Simulation summary

When tetragonal AuBa2Ga3Pd4 in P-4m2, No. 115 is calculated with DFT-r2SCAN, the mean Bader charge (Ba) is 1.29 e, the mean Bader charge (Pd) is -0.69 e, the mean Bader charge (Au) is -0.57 e and the mean Bader charge (Ga) is 0.24 e. We ran r2SCAN+rVV10 on UCdBi2 in P4/mmm and found that its unscreened plasma energy of free electrons is 4.10 eV, its lowest plasmon is 13.99 eV, its plasmonic quality −ε1/ε2 at 633 nm is 0.32, its sunlight absorbed by an opaque piece is 36 %, its daylight through a 10 nm film is 28 % and its mean interband ε2 from 800 to 2500 nm is 56. When cubic BeFe2P in Fm-3m, No. 225 is calculated with DFT-r2SCAN, the permittivity at 633 nm (ε1) is 12 and the permittivity at 633 nm (ε2) is 17. We ran r2SCAN+rVV10 with HSE06 band edges on Fdd2 Ag2O3(010) on I41/a CaMoO4(001) and found that its valence offset (film less substrate) is 1.45 eV and its conduction offset (film less substrate) is -1.66 eV. When tetragonal Al2HfRu3 in P4/mmm, No. 123 is calculated with DFT-r2SCAN, the electrons per atom (filled shells, Hf 5d) is 2.8, the band centre from the Fermi level (filled shells, Hf 5d) is -2.67 eV, the electrons per atom (filled shells, Ru 4d) is 7.5, the band centre from the Fermi level (filled shells, Ru 4d) is -2.10 eV, the electrons per atom (filled shells, Al 3p) is 2.0 and the band centre from the Fermi level (filled shells, Al 3p) is -3.48 eV. We ran MS0 on cubic Ba3MgO in Pm-3m, No. 221 and found that its density of states within about 0.2 eV of the Fermi level is 0.885 states/eV per atom. When a-Mo–Si–N (36 at.% Mo, 17 at.% Si and 47 at.% N) is calculated with DFT-r2SCAN (remark: a learned potential made the glass), the density is 6.50 g/cm³. When rhombohedral CoFeLa6Mg2 in R3m, No. 160 is calculated with DFT-r2SCAN, the plasma frequency is 3.12 eV, the rms Fermi velocity is 3.22 ×10⁵ m/s, the resistivity times mean free path is 18.0 ×10⁻¹⁶ Ω m², the lowest plasma frequency is 3.07 eV, the highest plasma frequency is 3.15 eV and the resistivity times mean free path along best axis is 17.7 ×10⁻¹⁶ Ω m². We ran DFT-r2SCAN on monoclinic Cs2F4O2Os in C2/m, No. 12 (remark: doubtful) and found that its mean electron effective mass is 4.31 m_e. When sulvanite-type copper tantalum sulfide (T = 600 K) is calculated with DFT-r2SCAN, the median free path (heat carriers) is 34 nm, the median speed (heat carriers) is 1.9 km/s and the median lifetime (heat carriers) is 10 ps. We ran DFT-r2SCAN on monoclinic MoN5Ti3 in P21/m, No. 11 and found that its density is 5.60 g/cm³, its cohesive energy is 6.31 eV/atom and its states at Fermi level is 0.20 per eV per atom. When amorphous W–La alloy (76 at.% W and 24 at.% La) is calculated with DFT-r2SCAN (remark: a learned potential made the glass; the alloy has partly unmixed), the density is 13.2 g/cm³.